Computed values

[r²SCAN] monoclinic SnSi2Ge4C [Pm, #6]: conventional cell volume = 161.8 Å³, number of formula units Z = 1
[r2SCAN+D3(BJ)] trigonal Tl2Ga2Se3Te [P3m1, #156]: conventional cell volume (16 atoms) = 463.2 Å³, volume per atom = 28.95 Å³
[MACE-MPA-0 (machine-learned potential)] LiNbO3-type zinc metagermanate: conventional cell volume (hexagonal axes) = 298.3 Å³, number of formula units Z = 6
[r²SCAN] InAlP2 [R-3m]: conventional cell volume (hexagonal axes, 12 atoms) = 220.7 Å³